Computed values

When Zr7O9F10 [Pbam] is calculated with r²SCAN+rVV10, the volume of the conventional unit cell is 716.6 Å³ and the number of formula units Z is 2.
We ran r²SCAN+rVV10 on Tl3(NO3)Br2 [Amm2] and found that its unit cell volume is 397.3 Å³, its number of formula units Z is 2 and its volume per atom is 22.07 Å³.
We ran r²SCAN+D3(BJ) on Rh2PdSn [I4/mmm] and found that its volume of the unit cell is 121.4 Å³ and its number of atoms in the cell is 8.
When CsSr6N12 [I4/mmm] is calculated with r²SCAN+rVV10, the unit cell volume (38 atoms) is 657.8 Å³.
When Cs2TiSe3 [Cmcm] is calculated with HSE06, the volume of the conventional unit cell is 853.3 Å³ and the number of atoms in the cell is 24.
We ran GFN1-xTB (tight binding) on CSi5 [R32] and found that its volume of the unit cell (hexagonal axes) is 632.0 Å³, its number of atoms in the cell is 36 and its volume per atom is 17.55 Å³.
When ZnGa2Se4 (zinc selenogallate) [P-42m] is calculated with r2SCAN, the unit cell volume is 167.9 Å³ and the number of atoms in the cell is 7.
We ran HSE06 on CuNb2O6 (copper(II) niobate) [P-1] (remark: not the ground state) and found that its unit cell volume is 112.3 Å³ and its number of formula units Z is 1.
We ran PBE on Co2Pd2Au [C2/m] and found that its unit cell volume is 143.0 Å³, its number of atoms in the cell is 10 and its volume per atom is 14.30 Å³.
When HfTi3N4 [Cmmm] is calculated with GFN1-xTB (tight binding), the volume of the conventional unit cell is 299.4 Å³, the number of formula units Z is 4 and the volume per atom is 9.356 Å³.
When Mn2Be4As2Te3 [I-4m2] is calculated with r²SCAN+rVV10, the unit cell volume (Z = 2) is 445.1 Å³.
We ran r²SCAN+rVV10 on Hf2ZrTe2S4 [P-3m1] and found that its unit cell volume (9 atoms) is 224.1 Å³.
When La8CoRh2Ir [P2/m] is calculated with r2SCAN, the volume of the unit cell is 391.0 Å³ and the number of atoms in the cell is 12.
When YRuAl [P-6m2] is calculated with r2SCAN, the unit cell volume (3 atoms) is 59.16 Å³.
We ran PET-OMAD-S (machine-learned potential) on In2AlSb3 [C2/m] and found that its volume of the conventional unit cell (Z = 2) is 303.7 Å³.
We ran PBEsol on Cu3As [Pm-3m] and found that its unit cell volume is 50.62 Å³ and its number of atoms in the cell is 4.